Calculated properties

* Cu2InAlTe4 (I-42m): r2SCAN+rVV10 energy above hull 3 meV/atom, cohesive energy 3.45 eV/atom, density 5.70 g/cm³, formation energy with spin-orbit coupling -0.353 eV/atom
* Sc2ON (P63/mmc): r2SCAN meta-GGA magnetic moment 0.00 μB per atom
* O₄PdY₂ (Pbca): r2SCAN meta-GGA rms displacement along one axis at 0 K (Y) 0.036 Å, rms displacement along one axis at 0 K (Pd) 0.034 Å, rms displacement along one axis at 0 K (O) 0.055 Å
* AlCa₆N₅ (P6₃/mcm): r2SCAN meta-GGA mean Bader charge (Ca) 1.42 e, mean Bader charge (Al) 2.30 e, mean Bader charge (N) -2.16 e
* monoclinic O₂Zr, ruthenium interstitial migration, charge state +1, unpaired electrons: 1: r2SCAN meta-GGA (remark: this method missed its lab check) migration barrier (within the (1 0 0) plane) 2.95 eV
* Al₂Cl₈In (C2/m): HSE06 hybrid DFT sizes of the largest moments within atomic spheres (In) 0.35 μB
* GaO₅SrTa (C2/c), fluorine replacing oxygen, site 4e, (x, y, z) = (0, 0.06, 0.25), μ limit with the lowest defect E_form: r2SCAN with HSE06 band edges (remark: further charges may be stable) formation energy with Fermi level at valence band top (charge +1) -2.82 eV, formation energy with Fermi level at valence band top (charge 0) 1.91 eV
* c-BP: r2SCAN0 isotropic shear modulus 182 GPa, isotropic Young's modulus 408 GPa, isotropic Poisson's ratio 0.118, elastic constant C11 379 GPa, elastic constant C12 77.4 GPa, elastic constant C13 77.4 GPa; vs measured: shear modulus = 136 GPa, Young's modulus = 324 GPa, Poisson's ratio = 0.19, C11 = 315 GPa (293 K), C12 = 100 GPa (zincblende, 298 K, Brillouin scattering)
* Au₂PdY(010) surface (Pmmn), outermost layer half a plane of Au, subsurface YPd: r2SCAN meta-GGA surface energy 1.31 J/m²
* Ga₂O₉Pr₄ (P2₁/c), nitrogen replacing oxygen, 4e Wyckoff site, (x, y, z) = (0.07, 0.75, 0.89): HSE06 hybrid DFT (remark: 4f levels left out) transition level above valence band (+3/+2) 1.20 eV, transition level below conduction band (+3/+2) 3.95 eV, transition level above valence band (0/-1) 2.00 eV, transition level below conduction band (0/-1) 3.15 eV
* O₆V₂Zn(010) surface (Pbcn), outermost layer 2 O, subsurface 4 O, from the bulk band edges: r2SCAN meta-GGA surface electron affinity 6.24 eV
* Mo₅Ti₃ (Im-3m): HSE06 hybrid DFT (remark: doubtful: it includes the strain energy of another functional's geometry) formation energy 0.00 eV per atom